First-principles data

| crystal | symmetry | method | clamped-ion dielectric permittivity ε(∞) | refractive index | birefringence | below-bandgap Fresnel reflectance | electronic polarisability [Å³ per formula unit] |
|---|---|---|---|---|---|---|---|
| Rb2RhF6 | P-3m1 | DFT-HSE06 | 2.37 | 1.54 | 0.030 | 0.045 | 10.8 |